tetragonal CdAs$_2$ (cadmium diarsenide) (space group I4$_1$22, #98) was studied in GGA-PBEsol, where its average linear CTE at room temperature equals 7.692 ppm/°C, its Gruneisen gamma at room temperature equals 0.631, its isobaric heat capacity C$_p$ at room temperature equals 71.73 J/(mol K) and its S(298.15 K) equals 119.34 J/(mol K).
HfTi2Ir (space group Immm) was studied in r²SCAN, where its formation energy relative to the convex hull equals 39 meV atom⁻¹, its cohesive energy E$_c$ equals 6.31 eV per atom, its N(E$_F$) equals 0.70 per eV per atom, its band-structure Sommerfeld coefficient γ$_{band}$ equals 6.64 mJ/(mol K²), its mass density equals 11.32 g/cc and its formation energy per atom including spin-orbit coupling equals -0.600 eV per atom.
HfTi2N2 (space group Immm) was studied in PBEsol+DMFT, where its coefficient of the T-linear term in the electronic heat capacity equals 5.750 mJ/(mol K²).
Within PET-OMAD-S (machine-learned potential), rhombohedral ScInSe$_2$ (space group R$\bar{3}$m, #166) is found to have a S(298.15 K) of 168.72 J/(mol K).
Within r²SCAN, orthorhombic SrSF (space group Cmce, #64) is found to have a vibrational entropy at 50 K of 7.2 J/(mol K), a vibrational entropy at 100 K of 27.6 J/(mol K), a vibrational entropy at 200 K of 64.5 J/(mol K), a vibrational entropy at 298 K of 90.9 J/(mol K), a vibrational entropy at 600 K of 140.7 J/(mol K) and a vibrational entropy at 1000 K of 178.5 J/(mol K).
orthorhombic K$_2$S$_3$ (potassium trisulfide) (space group Cmc2$_1$, #36) was studied in r²SCAN+rVV10, where its vibrational entropy at 50 K equals 22.0 J/(mol K), its vibrational entropy at 100 K equals 66.0 J/(mol K), its vibrational entropy at 200 K equals 132.0 J/(mol K), its vibrational entropy at 298 K equals 176.5 J/(mol K), its vibrational entropy at 600 K equals 260.0 J/(mol K) and its vibrational entropy at 1000 K equals 323.0 J/(mol K). In experiments on it, the standard entropy is 180 J/(mol K) (orthorhombic).
tetragonal Ir$_2$TaAl (space group I4/mmm, #139) was studied in r²SCAN, where its formation energy relative to the convex hull equals 64 meV atom⁻¹, its cohesive energy E$_c$ equals 7.29 eV per atom, its N(E$_F$) equals 0.18 per eV per atom, its band-structure Sommerfeld coefficient γ$_{band}$ equals 1.72 mJ/(mol K²), its mass density equals 16.42 g/cc and its formation energy per atom including spin-orbit coupling equals -0.832 eV per atom.
Within r²SCAN, orthorhombic TiAl$_2$ (space group Cmmm, #65) is found to have a vibrational entropy at 50 K of 1.5 J/(mol K), a vibrational entropy at 100 K of 11.4 J/(mol K), a vibrational entropy at 200 K of 40.8 J/(mol K), a vibrational entropy at 298 K of 65.1 J/(mol K), a vibrational entropy at 600 K of 113.4 J/(mol K) and a vibrational entropy at 1000 K of 150.9 J/(mol K).